Formula & Symmetry & Theory & Result \\
\hline
C8H12N2NiO4S2 & P21 & r²SCAN+rVV10 & energy above hull 196 meV/atom; cohesive energy 4.58 eV/atom; density 1.89 g/cm³ \\
C13H13N5O6 & P-1 & r²SCAN+rVV10 & energy above hull 370 meV/atom; cohesive energy 4.84 eV/atom; density 1.60 g/cm³ \\
Sr6Al7O16F & I-42d & r2SCAN meta-GGA & energy above hull 1 meV/atom; cohesive energy 6.08 eV/atom; density 3.52 g/cm³ \\
Tl2Ag2PuTe4 & C2/m & r²SCAN+rVV10 & energy above hull 3 meV/atom; cohesive energy 3.32 eV/atom; density 8.32 g/cm³; formation energy with spin-orbit coupling -0.542 eV/atom \\